When a film, in (100) orientation, of HfZrCoAs (film thickness ~10 Å, plane indexed on the ordered lattice, P replacing the outermost As atoms) is calculated with PBEsol+DMFT, the γ_el is 11.196 mJ/(mol K²). When NbTa2C3 in C2/m is calculated with PBEsol+DMFT, the γ_el is 4.410 mJ/(mol K²). When trigonal Rh2Ga2Sn in P-3m1 is calculated with PBEsol+DMFT, the γ_el is 6.935 mJ/(mol K²). When orthorhombic Ti3Sn in Pmmn (+2% uniaxial deformation along [001]) is calculated with PBEsol+DMFT, the γ_el is 14.940 mJ/(mol K²). When a tetragonal LaRu2SiAs(100) slab in I4mm (film thickness 10.5 Å) is calculated with PBEsol+DMFT, the γ_el is 4.720 mJ/(mol K²). When VPd3 in Pm-3m is calculated with PBEsol+DMFT (remark: not the ground state), the γ_el is 73.40 mJ/(mol K²). When tetragonal TiAuZn in P4mm is calculated with PBEsol+DMFT, the γ_el is 10.479 mJ/(mol K²). We ran PBEsol+DMFT on a monoclinic Hf2TiC2(001) slab in C2/m (film thickness 5.9 Å) and found that its γ_el is 6.535 mJ/(mol K²). We ran PBEsol+DMFT on a (110) film of VRu (about 8 Å thick, with Mn for the outermost Ru) and found that its γ_el is 6.388 mJ/(mol K²). When orthorhombic Co9AlGa2 in Immm is calculated with PBEsol+DMFT, the γ_el is 298.2 mJ/(mol K²). When a film, in (100) orientation, of SrMnSi (film thickness ~10 Å, plane indexed on the ordered lattice, La replacing the outermost Sr atoms) is calculated with PBEsol+DMFT, the γ_el is 25.545 mJ/(mol K²). When Ni3N in P6322 (-1% uniaxial strain along [11-20]) is calculated with PBEsol+DMFT, the γ_el is 8.052 mJ/(mol K²). When Co5AgAl6 in Cmmm is calculated with PBEsol+DMFT, the γ_el is 43.36 mJ/(mol K²). When hexagonal Hf2TiN in P63/mmc is calculated with PBEsol+DMFT, the γ_el is 9.756 mJ/(mol K²). When Ca2Ni3 in P-3m1 is calculated with PBEsol+DMFT, the γ_el is 15.900 mJ/(mol K²). When a (0001) film of Ru2Co5 (about 14 Å thick ({111} on the underlying cubic axes)) is calculated with PBEsol+DMFT, the γ_el is 72.66 mJ/(mol K²).